Computed values

* Hg2CdTe3 (No. 25), neutral missing Hg atom (v(Hg)) (site 3 of 3), 24-atom cell: PBEsol calculated gap between filled and empty levels 0.000 eV
* SnAg2Se2Te (No. 8), Te-site P (P(Te)), 1 in 6: PBEsol calculated gap between filled and empty levels 0.000 eV
* GaVO3 (No. 194), Ga-site In (In(Ga)), 1 in 8: HSE06 calculated gap between filled and empty levels 2.044 eV, net spin moment of the cell 16 μB, largest spin moment on one atom 1.906 μB
* In2Ga4PAs5 (P3m1), Pb substituting for In (next to 1 As and 3 P), 25% Pb: HSE06 (remark: doubtful: the cell isn't fully relaxed) calculated gap between filled and empty levels 0.000 eV, net spin moment of the cell 1 μB, largest spin moment on one atom 0.218 μB
* C40 CrSi2, neutral missing Si atom (v(Si)), 27-atom cell: PBE0 calculated gap between filled and empty levels 0.000 eV, net spin moment of the cell 4 μB, largest spin moment on one atom 0.961 μB
* pyrite-type PbO2 (No. 205), Pb-site Sn (Sn(Pb)), 1 in 16: vdW-DF-cx calculated gap between filled and empty levels 0.000 eV
* In4S3Se3 (No. 8), neutral missing In atom (v(In)) (site 1 of 4), 30-atom cell: LDA calculated gap between filled and empty levels 0.155 eV
* K4MgCdSn2 (P-6m2), Ba substituting for K (next to 4 K, 3 Mg and 4 Sn), 1 in 16: AM05 calculated gap between filled and empty levels 0.000 eV
* MgSe2 (R-3m), neutral Se-on-Mg antisite, 24-atom cell: r2SCAN (remark: doubtful: the cell's symmetry or starting geometry may have kept it from a lower structure) calculated gap between filled and empty levels 0.000 eV
* zinc blende HgSe (No. 216): HSE06 calculated gap between filled and empty levels 0.000 eV
* Ge2SeTe, Li substituting for Ge (3-fold site) in a sheet, 25% Li: LAK calculated gap between filled and empty levels 0.000 eV
* NiNaSO4F (No. 15), neutral missing F atom (v(F)), 32-atom cell: HSE06 (remark: not the ground state) calculated gap between filled and empty levels 2.292 eV, net spin moment of the cell 7 μB, largest spin moment on one atom 1.773 μB
* BiGa2SbO8 (No. 65), neutral missing Bi atom (v(Bi)), 48-atom cell: HISS calculated gap between filled and empty levels 0.017 eV, net spin moment of the cell 5 μB, largest spin moment on one atom 0.798 μB
* Sr3BaS4 (No. 123), neutral missing Sr atom (v(Sr)) (site 2 of 2), 32-atom cell: RS-DDH calculated gap between filled and empty levels 0.000 eV, net spin moment of the cell 2 μB, largest spin moment on one atom 0.457 μB